Calculated properties

formula, space group, system, method, remark, result
orthorhombic O7 Sb2 Sr2, "Imma, No. 74", -, r²SCAN, -, isochoric heat capacity C_V at T = 50 K 34 J/(mol K); isochoric heat capacity C_V at T = 100 K 91 J/(mol K); isochoric heat capacity C_V at T = 200 K 170 J/(mol K); isochoric heat capacity C_V at T = 298 K 212 J/(mol K); isochoric heat capacity C_V at T = 600 K 255 J/(mol K); isochoric heat capacity C_V at T = 1000 K 267 J/(mol K)
orthorhombic Ge1 Li2 O3, "Cmc21, No. 36", element: Li, "r2SCAN, harmonic, at constant volume", -, harmonic vibrational heat capacity at 298 K calculated with r2SCAN 105.6 J/(mol K)
tetragonal Cu4 Te4 Zr1, "I-42m, No. 121", -, r2SCAN+rVV10, -, isochoric heat capacity C_V at T = 50 K 93.6 J/(mol K); isochoric heat capacity C_V at T = 100 K 167.4 J/(mol K); isochoric heat capacity C_V at T = 200 K 207.0 J/(mol K); isochoric heat capacity C_V at T = 298 K 216.0 J/(mol K); isochoric heat capacity C_V at T = 600 K 222.3 J/(mol K); isochoric heat capacity C_V at T = 1000 K 224.1 J/(mol K)
amorphous Co74B19C7, -, -, r²SCAN, a learned potential made the glass, lattice vibrational entropy at room temperature 2.84 k_B per atom; zero-point energy per atom 53.0 meV atom⁻¹
La2Ru3Pt, R-3m, -, PBEsol+DMFT, -, Sommerfeld coefficient γ 10.812 mJ/(mol K²)
cubic Au2 Sc1 Zn1, "Fm-3m, No. 225", at: X, "r2SCAN, harmonic, at constant volume", -, harmonic vibrational heat capacity at 298 K calculated with r2SCAN 96.8 J/(mol K)
VCr5Ge2, P-4m2, -, r²SCAN, -, cohesive energy 3.76 eV per atom; N(E_F) 0.67 per eV per atom; bare electronic specific heat coefficient γ 12.64 mJ/(mol K²); calculated density 7.89 g/cm3
tetragonal Mn1 N1 Pa1 Se2, "P4/nmm, No. 129", -, r²SCAN, -, energy above hull (E_hull) 30 meV atom⁻¹; cohesive energy 5.45 eV per atom; N(E_F) 0.14 per eV per atom; bare electronic specific heat coefficient γ 1.70 mJ/(mol K²); calculated density 7.85 g/cm3; ΔE_f with SOC -1.570 eV per atom
trigonal Ga6 N1 Ta10, "P-31m, No. 162", -, r²SCAN, -, isochoric heat capacity C_V at T = 50 K 116 J/(mol K); isochoric heat capacity C_V at T = 100 K 258 J/(mol K); isochoric heat capacity C_V at T = 200 K 362 J/(mol K); isochoric heat capacity C_V at T = 298 K 393 J/(mol K); isochoric heat capacity C_V at T = 600 K 415 J/(mol K); isochoric heat capacity C_V at T = 1000 K 422 J/(mol K)
trigonal Bi1 P2 Y3, "P-3m1, No. 164", -, r2SCAN+rVV10, -, energy above hull (E_hull) 36 meV atom⁻¹; cohesive energy 5.38 eV per atom; N(E_F) 0.25 per eV per atom; bare electronic specific heat coefficient γ 3.54 mJ/(mol K²); calculated density 5.91 g/cm3; ΔE_f with SOC -1.603 eV per atom
Rh3Sb, P63/mmc, -, r²SCAN, -, energy above hull (E_hull) 61 meV atom⁻¹; cohesive energy 4.94 eV per atom; N(E_F) 0.71 per eV per atom; bare electronic specific heat coefficient γ 6.72 mJ/(mol K²); calculated density 11.8 g/cm3; ΔE_f with SOC -0.213 eV per atom
rhombohedral Ba3 Lu4 O9, "R32, No. 155", -, r²SCAN, -, phonon entropy at 50 K 58 J/(mol K); phonon entropy at 100 K 158 J/(mol K); phonon entropy at 200 K 330 J/(mol K); phonon entropy at 298 K 458 J/(mol K); phonon entropy at 600 K 712 J/(mol K); phonon entropy at 1000 K 910 J/(mol K)
tetragonal Ba1 Bi1 Ge1 Ir1, "P4/nmm, No. 129", -, r2SCAN+rVV10, -, energy above hull (E_hull) 92 meV atom⁻¹; cohesive energy 4.75 eV per atom; N(E_F) 0.30 per eV per atom; bare electronic specific heat coefficient γ 2.84 mJ/(mol K²); calculated density 9.27 g/cm3; ΔE_f with SOC -0.631 eV per atom
monoclinic Cu4 Ni1 S7 Si2, "C2, No. 5", under 3 GPa pressure, PBEsol+DMFT, -, Sommerfeld coefficient γ 34.66 mJ/(mol K²)
tetragonal O1 Pa1 Te1, "P4/nmm, No. 129", -, r2SCAN+rVV10, -, energy above hull (E_hull) 0.0 meV atom⁻¹; cohesive energy 6.59 eV per atom; N(E_F) 0.47 per eV per atom; bare electronic specific heat coefficient γ 3.30 mJ/(mol K²); calculated density 9.51 g/cm3; ΔE_f with SOC -2.522 eV per atom
TlCuUS4, P21/m, -, r²SCAN, -, energy above hull (E_hull) 54 meV atom⁻¹; cohesive energy 4.29 eV per atom; N(E_F) 0.17 per eV per atom; bare electronic specific heat coefficient γ 2.80 mJ/(mol K²); calculated density 6.69 g/cm3; ΔE_f with SOC -0.949 eV per atom
Sr4SnS5, I4, -, r2SCAN+rVV10, -, isochoric heat capacity C_V at T = 50 K 80 J/(mol K); isochoric heat capacity C_V at T = 100 K 166 J/(mol K); isochoric heat capacity C_V at T = 200 K 222 J/(mol K); isochoric heat capacity C_V at T = 298 K 237 J/(mol K); isochoric heat capacity C_V at T = 600 K 246 J/(mol K); isochoric heat capacity C_V at T = 1000 K 248 J/(mol K)
orthorhombic As2 Ca2 Mg1, "Cmc21, No. 36", -, r2SCAN+rVV10, -, phonon entropy at 50 K 14.5 J/(mol K); phonon entropy at 100 K 52.0 J/(mol K); phonon entropy at 200 K 117.0 J/(mol K); phonon entropy at 298 K 162.5 J/(mol K); phonon entropy at 600 K 246.5 J/(mol K); phonon entropy at 1000 K 309.5 J/(mol K)
Sr2Pt3Zn4, Cmce, -, r²SCAN, -, energy above hull (E_hull) 69 meV atom⁻¹; cohesive energy 3.60 eV per atom; N(E_F) 0.35 per eV per atom; bare electronic specific heat coefficient γ 7.47 mJ/(mol K²); calculated density 9.85 g/cm3; ΔE_f with SOC -0.627 eV per atom
orthorhombic Cl5 I3 Pu3, "Amm2, No. 38", -, r2SCAN+rVV10, -, energy above hull (E_hull) 85 meV atom⁻¹; cohesive energy 4.03 eV per atom; N(E_F) 0.90 per eV per atom; bare electronic specific heat coefficient γ 23.3 mJ/(mol K²); calculated density 5.26 g/cm3; ΔE_f with SOC -1.969 eV per atom
Ni2BiS, Pmma, "sheet, 2 layers", PBEsol+DMFT, -, Sommerfeld coefficient γ 7.104 mJ/(mol K²)
TaWCo3Al3, Pmm2, -, PBEsol+DMFT, -, Sommerfeld coefficient γ 23.112 mJ/(mol K²)
cubic Er2 Mg1 Se4, "Fd-3m, No. 227", -, r2SCAN+rVV10, -, phonon entropy at 50 K 37.1 J/(mol K); phonon entropy at 100 K 102.2 J/(mol K); phonon entropy at 200 K 200.9 J/(mol K); phonon entropy at 298 K 265.3 J/(mol K); phonon entropy at 600 K 385.0 J/(mol K); phonon entropy at 1000 K 473.2 J/(mol K)
orthorhombic Au1 Cu6 Pt5, "Cmmm, No. 65", -, r²SCAN, -, energy above hull (E_hull) 19 meV atom⁻¹; cohesive energy 4.75 eV per atom; N(E_F) 0.49 per eV per atom; bare electronic specific heat coefficient γ 13.8 mJ/(mol K²); calculated density 15.78 g/cm3; ΔE_f with SOC -0.138 eV per atom